BaPdPtAl5 (Imm2) was studied in r²SCAN, where its interband ε_2 at 0.5 eV equals 36, its interband ε_2 at 0.75 eV equals 36, its interband ε_2 at 1 eV equals 36, its interband ε_2 at 1.25 eV equals 28, its interband ε_2 at 1.5 eV equals 21 and its interband ε_2 at 2 eV equals 15.
PdNiLa3 (No. 12) was studied in r²SCAN, where its shortest Ni–Ni distance equals 2.67 Å, its nearest-neighbour bond length d(La–Ni) equals 2.75 Å and its nearest-neighbour bond length d(La–Pd) equals 2.98 Å.
Nitrogen incorporated on the oxygen sublattice in ZrPtBa2O6 (No. 225) was studied in HSE, where its (+1/0) defect level above the top of the valence band equals 1.05 eV, its (+1/0) defect level below the bottom of the conduction band equals 2.26 eV, its (0/-1) defect level above the top of the valence band equals 1.58 eV and its (0/-1) defect level below the bottom of the conduction band equals 1.73 eV.
beta-zinc oxalate was studied in r²SCAN, where its bulk modulus K equals 55 GPa.
LaNa3I6 (No. 5) was studied in r²SCAN+rVV10, where its formation energy per atom equals -1.56 eV per atom.
Ni2Zn3Ge (Fd-3m) was studied in r²SCAN, where its average linear thermal expansion coefficient at 1000 K equals 16.9 ppm/°C.
V8Al6NiMgO32 (No. 1) was studied in r²SCAN+rVV10, where its mean atomic volume equals 11.8 Å³/atom.
Within r²SCAN, Ga2Se2Te (No. 109) (+4.5% biaxial strain in the (100) plane) is found to have a lowest q = 0 optical phonon frequency ν_opt (minus sign if imaginary) of 38.46 cm^-1, an average high-frequency dielectric constant of 5.941 and a polarization-averaged long-wavelength refractive index of 2.437.
Within r²SCAN+U, Mo2CaBa3O9 (No. 5) (at 600 K) is found to have a κ_L ∥ a (within one 100 nm grain) of 1.4 W m⁻¹ K⁻¹, a lattice thermal conductivity κ_L of an individual 100 nm crystallite along the b axis of 1.6 W m⁻¹ K⁻¹ and a κ_L along c in a single 100 nm grain of 1.4 W m⁻¹ K⁻¹.
Pd5V (No. 65) was studied in r²SCAN (remark: without LO-TO splitting), where its highest optical phonon frequency at Γ equals 221 cm^-1.
RbTlSe5 (Cm) was studied in r²SCAN+rVV10, where its zz component of the Rb electric-field-gradient tensor in its principal axis system equals -2.50 ×10²¹ V/m², its η_Q(Rb) equals 0.32, its Rb quadrupolar coupling constant C_Q (absolute value) equals 8.08 MHz, its max. NQR freq. (Rb) equals 4.11 MHz, its zz component of the Tl electric-field-gradient tensor in its principal axis system equals -9.13 ×10²¹ V/m² and its η_Q(Tl) equals 0.57.
Ru2ScSr3O9 (No. 164) was studied in r²SCAN, where its zz component of the Sc electric-field-gradient tensor in its principal axis system equals -0.21 ×10²¹ V/m², its η_Q(Sc) equals 0.00, its Sc quadrupolar coupling constant C_Q (absolute value) equals 1.14 MHz and its max. NQR freq. (Sc) equals 0.244 MHz.
Within r²SCAN, FeMnS3 (No. 11) is found to have a stiffness coefficient c11 of 97.8 GPa, a stiffness coefficient c12 of 27.8 GPa, a stiffness coefficient c13 of 33.8 GPa, a stiffness coefficient c22 of 121 GPa, a stiffness coefficient c23 of 29.0 GPa and a stiffness coefficient c33 of 116 GPa.
Within r²SCAN, CrTaSi4 (No. 12) is found to have a Fermi-level DOS projected onto Ta 5d orbitals (per eV per Ta atom) of 0.63, a Fermi-level DOS projected onto Cr 3d orbitals (per eV per Cr atom) of 0.79 and a Fermi-level DOS projected onto Si 3p orbitals (per eV per Si atom) of 0.088.
FeCu4Ge2S7 (No. 5) was studied in r²SCAN, where its Ge rms displacement from equilibrium along a, ⟨u_a²⟩^(1/2), at 298 K equals 0.086 Å, its b-axis RMS displacement of Ge at 298 K equals 0.087 Å, its rms vibrational amplitude of germanium in the c direction at 298 K equals 0.086 Å, its S rms displacement from equilibrium along a, ⟨u_a²⟩^(1/2), at 298 K equals 0.091 Å, its b-axis RMS displacement of S at 298 K equals 0.092 Å and its rms vibrational amplitude of sulfur in the c direction at 298 K equals 0.093 Å.
Within r²SCAN, InZnPdHf (No. 216) is found to have an electron occupation of the 5s subshell per indium atom of 1.1, an indium 5s band centre (filled states only, Fermi level at zero) of -7.16 eV, an electron occupation of the 5p subshell per indium atom of 2.8 and an indium 5p band centre (filled states only, Fermi level at zero) of -3.76 eV.